AgRhIO6 (space group P-31c) by r2SCAN => E_above_hull 49 meV per atom, cohesion energy 3.41 eV per atom, DOS at E<sub>F</sub> 0.31 per eV per atom, bare linear specific-heat coefficient γ<sub>b</sub> 6.66 mJ/(mol K²), mass per unit volume 6.33 g/cc, DFT+SOC formation energy -0.443 eV per atom
orthorhombic NaNiO<sub>4</sub>Sb (space group Pmc2<sub>1</sub>) by a learned potential, quasi-harmonic to first order, at constant pressure, on a structure that the potential relaxed and DFT didn't => constant-pressure heat capacity at 300 K from a machine-learning potential 135.1 J/(mol K)
cubic V-Ir compound VIr<sub>3</sub> (space group Pm-3m) by PBEsol+DMFT => Sommerfeld parameter γ 5.276 mJ/(mol K²)
SrFeAl4 (space group Pmma) by r2SCAN => E_above_hull 50 meV per atom, cohesion energy 3.70 eV per atom, DOS at E<sub>F</sub> 0.31 per eV per atom, bare linear specific-heat coefficient γ<sub>b</sub> 4.32 mJ/(mol K²), mass per unit volume 3.59 g/cc
Ca4Co3Ir3Pb2 (space group R-3m), +1% biaxial strain in the (0001) plane by PBEsol+DMFT => Sommerfeld parameter γ 201.0 mJ/(mol K²)
orthorhombic Mn-Cu-Au compound MnCu<sub>3</sub>Au<sub>4</sub> (space group Pmma) by r2SCAN => E_above_hull 20 meV per atom, cohesion energy 3.70 eV per atom, DOS at E<sub>F</sub> 0.28 per eV per atom, bare linear specific-heat coefficient γ<sub>b</sub> 5.28 mJ/(mol K²), mass per unit volume 14.31 g/cc, DFT+SOC formation energy -0.138 eV per atom
tetragonal lanthanum cobalt platinum carbide La<sub>2</sub>CoPtC (space group P4/mmm) by PBEsol+DMFT => Sommerfeld parameter γ 7.885 mJ/(mol K²)
tetragonal scandium magnesium germanide ScMg<sub>2</sub>Ge (space group P4/mmm) by r2SCAN => E_above_hull 102 meV per atom, cohesion energy 3.21 eV per atom, DOS at E<sub>F</sub> 0.34 per eV per atom, bare linear specific-heat coefficient γ<sub>b</sub> 3.24 mJ/(mol K²), mass per unit volume 3.56 g/cc
antiperovskite CSc<sub>3</sub>Sn by r2SCAN => isotropically averaged linear thermal expansion coefficient (TEC) at 300 K 8.177 ppm/°C, average Grüneisen parameter at 300 K 1.349, isobaric heat capacity C<sub>p</sub> at T = 300 K 110.50 J/(mol K), entropy (298.15 K) 129.00 J/(mol K)
cubic magnesium silicide MgSi<sub>23</sub> (space group Pm-3n) by r2SCAN => molar heat capacity at constant volume at 50 K 70 J/(mol K), molar heat capacity at constant volume at 100 K 199 J/(mol K), molar heat capacity at constant volume at 200 K 396 J/(mol K), molar heat capacity at constant volume at 298 K 487 J/(mol K), molar heat capacity at constant volume at 600 K 566 J/(mol K), molar heat capacity at constant volume at 1000 K 588 J/(mol K)
orthorhombic Sr-Ca compound Sr<sub>7</sub>Ca<sub>5</sub> (space group Cmmm) by r2SCAN => E_above_hull 10 meV per atom, cohesion energy 1.91 eV per atom, DOS at E<sub>F</sub> 0.41 per eV per atom, bare linear specific-heat coefficient γ<sub>b</sub> 11.6 mJ/(mol K²), mass per unit volume 2.24 g/cc
tetragonal Sc-Nb-Zn compound Sc<sub>2</sub>NbZn (space group P4/mmm), -1.2% (100) biaxial strain by PBEsol+DMFT => Sommerfeld parameter γ 9.284 mJ/(mol K²)
tetragonal barium yttrium boride Ba<sub>2</sub>YB<sub>18</sub> (space group P4/mmm) by r2SCAN => E_above_hull 0.0 meV per atom, cohesion energy 6.19 eV per atom, DOS at E<sub>F</sub> 0.05 per eV per atom, bare linear specific-heat coefficient γ<sub>b</sub> 2.7 mJ/(mol K²), mass per unit volume 4.16 g/cc
orthorhombic scandium sulfide Sc<sub>3</sub>S (space group Cmcm) by r2SCAN => 50 K vibrational entropy 5.6 J/(mol K), 100 K vibrational entropy 28.8 J/(mol K), 200 K vibrational entropy 77.6 J/(mol K), 298 K vibrational entropy 112.8 J/(mol K), 600 K vibrational entropy 179.6 J/(mol K), 1000 K vibrational entropy 229.6 J/(mol K)
cubic lanthanum aluminum oxide La<sub>3</sub>AlO (space group Pm-3m) by r²SCAN+rVV10, harmonic, at constant volume => isochoric heat capacity at 298 K from r2SCAN harmonic lattice dynamics 116.5 J/(mol K)
cubic ruthenium hafnium silicide Ru<sub>2</sub>HfSi (space group Fm-3m) by r2SCAN => molar heat capacity at constant volume at 50 K 16.0 J/(mol K), molar heat capacity at constant volume at 100 K 52.0 J/(mol K), molar heat capacity at constant volume at 200 K 82.8 J/(mol K), molar heat capacity at constant volume at 298 K 91.6 J/(mol K), molar heat capacity at constant volume at 600 K 97.6 J/(mol K), molar heat capacity at constant volume at 1000 K 98.8 J/(mol K)
cubic vanadium carbide V<sub>23</sub>C<sub>6</sub> (space group Fm-3m) by r2SCAN => E_above_hull 17 meV per atom, cohesion energy 5.62 eV per atom, DOS at E<sub>F</sub> 0.81 per eV per atom, bare linear specific-heat coefficient γ<sub>b</sub> 55.4 mJ/(mol K²), mass per unit volume 6.28 g/cc
trigonal AsCaMg<sub>2</sub>P (space group P3m1) by PBEsol => isobaric heat capacity C<sub>p</sub> at T = 300 K 115.65 J/(mol K), entropy (298.15 K) 140.30 J/(mol K), mean long-wavelength refractive index 2.939
monoclinic silver ruthenium oxide Ag<sub>2</sub>Ru<sub>2</sub>O<sub>7</sub> (space group C2/m) by r2SCAN => molar heat capacity at constant volume at 50 K 63 J/(mol K), molar heat capacity at constant volume at 100 K 118 J/(mol K), molar heat capacity at constant volume at 200 K 183 J/(mol K), molar heat capacity at constant volume at 298 K 217 J/(mol K), molar heat capacity at constant volume at 600 K 255 J/(mol K), molar heat capacity at constant volume at 1000 K 267 J/(mol K)
α-Ti (space group P6<sub>3</sub>/mmc) by r²SCAN, quasi-harmonic to first order, at constant pressure, with the electrons' part, if any => r2SCAN-calculated heat capacity Cp at 300 K 24.1 J/(mol K); vs experiment: heat capacity = 25.02 J/(mol K) (α, 298 K)
hexagonal Ba-Sr-In-Ga compound Ba<sub>3</sub>Sr<sub>3</sub>In<sub>2</sub>Ga (space group P-62m) by r2SCAN => E_above_hull 82 meV per atom, cohesion energy 2.46 eV per atom, DOS at E<sub>F</sub> 0.48 per eV per atom, bare linear specific-heat coefficient γ<sub>b</sub> 10.26 mJ/(mol K²), mass per unit volume 4.28 g/cc
monoclinic Rh-Ir compound Rh<sub>3</sub>Ir<sub>7</sub> (space group C2/m) by r2SCAN => E_above_hull 10 meV per atom, cohesion energy 6.63 eV per atom, DOS at E<sub>F</sub> 0.96 per eV per atom, bare linear specific-heat coefficient γ<sub>b</sub> 22.7 mJ/(mol K²), mass per unit volume 19.55 g/cc, DFT+SOC formation energy -0.029 eV per atom
tetragonal zirconium palladium phosphide ZrPd<sub>5</sub>P (space group P4/mmm) by r2SCAN => E_above_hull 0.0 meV per atom, cohesion energy 4.95 eV per atom, DOS at E<sub>F</sub> 0.36 per eV per atom, bare linear specific-heat coefficient γ<sub>b</sub> 6.02 mJ/(mol K²), mass per unit volume 9.91 g/cc
amorphous Co51B32Fe17 by r2SCAN (remark: a learned potential made the glass) => vibrational entropy at 300 K 2.72 k_B per atom, zero-point vibrational energy 56.4 meV per atom
orthorhombic Pd-Pt-Zn compound Pd<sub>5</sub>Pt<sub>2</sub>Zn (space group Pbam) by r2SCAN => E_above_hull 6 meV per atom, cohesion energy 4.37 eV per atom, DOS at E<sub>F</sub> 1.21 per eV per atom, bare linear specific-heat coefficient γ<sub>b</sub> 22.80 mJ/(mol K²), mass per unit volume 13.86 g/cc, DFT+SOC formation energy -0.199 eV per atom
rhombohedral Na<sub>3</sub>O<sub>3</sub>SV (space group R3c) by r2SCAN => 50 K vibrational entropy 16.0 J/(mol K), 100 K vibrational entropy 59.2 J/(mol K), 200 K vibrational entropy 141.6 J/(mol K), 298 K vibrational entropy 203.2 J/(mol K), 600 K vibrational entropy 327.2 J/(mol K), 1000 K vibrational entropy 424.8 J/(mol K)
rhombohedral Ba-Ir-Pd-Au compound Ba<sub>6</sub>IrPd<sub>2</sub>Au (space group R3) by r2SCAN => E_above_hull 57 meV per atom, cohesion energy 3.53 eV per atom, DOS at E<sub>F</sub> 0.57 per eV per atom, bare linear specific-heat coefficient γ<sub>b</sub> 13.4 mJ/(mol K²), mass per unit volume 5.91 g/cc, DFT+SOC formation energy -0.416 eV per atom
cubic Zr-Nb-Co compound ZrNbCo<sub>4</sub> (space group F-43m) by PBEsol+DMFT => Sommerfeld parameter γ 31.788 mJ/(mol K²)
rhombohedral calcium indium arsenide CaIn<sub>2</sub>As<sub>2</sub> (space group R-3m) by r2SCAN => lowest optical-branch frequency at the BZ center (negative for an imaginary mode) 57.62 cm-1, isotropically averaged linear thermal expansion coefficient (TEC) at 300 K 11.12 ppm/°C, in-plane (⊥ c) coefficient of linear thermal expansion at 300 K 10.89 ppm/°C, α<sub>c</sub> at 300 K 11.57 ppm/°C, average Grüneisen parameter at 300 K 1.197, isobaric heat capacity C<sub>p</sub> at T = 300 K 121.10 J/(mol K)
tetragonal Co-Ag-Ni compound Co<sub>2</sub>AgNi (space group P4/mmm) by PBEsol+DMFT => Sommerfeld parameter γ 137.32 mJ/(mol K²)
hexagonal hafnium rhenium silicide HfReSi (space group P-62m) by r2SCAN => E_above_hull 0.0 meV per atom, cohesion energy 7.03 eV per atom, DOS at E<sub>F</sub> 0.22 per eV per atom, bare linear specific-heat coefficient γ<sub>b</sub> 1.56 mJ/(mol K²), mass per unit volume 13.89 g/cc, DFT+SOC formation energy -0.827 eV per atom
Ba2MgPt4Ga3 (space group P-4m2) by r2SCAN => E_above_hull 53 meV per atom, cohesion energy 4.57 eV per atom, DOS at E<sub>F</sub> 0.47 per eV per atom, bare linear specific-heat coefficient γ<sub>b</sub> 11.0 mJ/(mol K²), mass per unit volume 10.04 g/cc, DFT+SOC formation energy -0.833 eV per atom